Calculated properties

According to r2SCAN meta-GGA, L12 Ir3Ta [Pm-3m, no. 221] has an absolute Raman scattering efficiency of the strongest line of 0 ×10⁻⁹ per cm per sr and a summed Raman efficiency ΣS_i (all peaks) of 0 ×10⁻⁹ per cm per sr.